First-principles data

## tetragonal Cs2MgMn2Te4 (#134)
r2SCAN+rVV10 results
net magnetic moment: 0.00 μB/atom

## TiTe (P63/mmc), double counting: fixed, kelvin: 600
PBEsol+DMFT at 600 K with a fixed double counting, paramagnetic results
paramagnet's gap by DMFT: 0.0 eV
mass enhancement by DMFT: 2.2
electronic heat capacity coefficient γ by DMFT, per formula unit: 14.7 mJ/(mol K²)
paramagnet's largest lasting local moment along one axis by DMFT: 0.9 μB
largest instantaneous local moment along one axis by DMFT: 1.89 μB

## trigonal ScCu2InO4 (#164), +2% isotropic strain within the (0001) plane
GGA-PBEsol results
energy relative to the unstrained cell: 6.456 meV/atom
mean in-plane stress, positive in tension: 3.871 GPa

## A15 Mo3Al, pressurized to 12 GPa
GGA-PBEsol results
density of states within about 0.2 eV of the Fermi level: 0.374 states/eV per atom

## tetragonal TiAgAl2 (#123)
r2SCAN meta-GGA results
volume: 15.9 Å³/atom

## monoclinic AuCrF5 (#15)
r2SCAN+U results
density: 6.00 g/cm³
energy above competing phases: 60 meV/atom

## Ti2Be3Zn (R-3m)
GGA-PBEsol results
density: 4.45 g/cm³
states at Fermi level: 0.57 per eV per atom

## CsSnAs3O6 (R3)
r2SCAN meta-GGA results
mean electron effective mass: 1.56 m_e

## monoclinic KHg2ScO4 (#12)
r2SCAN meta-GGA results
mass of the electrons' large polaron: 0.708 mₑ
Fröhlich coupling α of the electrons: 1.62
binding of the electrons' large polaron: 89.8 meV
Fröhlich coupling α of the holes: 2.80
binding of the holes' large polaron: 158.0 meV

## NaCl-type SnP
r2SCAN+rVV10 results
density: 5.87 g/cm³
cohesive energy: 3.55 eV/atom
states at Fermi level: 0.30 per eV per atom
experimental value: density 5.86 g/cm³ (NaCl type, high-pressure phase quenched to ambient, powder X-ray diffraction)

## orthorhombic FeAl3O6 (#33)
r2SCAN+U results
volume: 9.3 Å³/atom

## B8 MgTe
r2SCAN+rVV10 results
formation energy: -1.01 eV/atom
experimental value: MgTe (phase not stated): formation enthalpy -209.3 kJ/mol (298.15 K)

## hcp Cu (#194), (10-10) slab, slab thickness = 6.6 Å
r2SCAN meta-GGA results
work function: 4.64 eV
experimental value: Cu (phase not stated): work function 4.59 eV (one particular crystal face)

## BaGeP2S6 (P21)
r2SCAN meta-GGA results
density: 3.07 g/cm³
energy above competing phases: 42 meV/atom
cohesive energy: 3.85 eV/atom

## orthorhombic Li2SiO3 (#36)
r2SCAN meta-GGA results
net magnetic moment: 0.00 μB/atom

## ferroelectric orthorhombic ZrO2, +2% isotropic strain within the (100) plane
HSE06@PBE results
theoretical band gap: 5.65 eV
experimental value: ZrO2 (phase not stated): band gap 5.8 eV (gate oxide)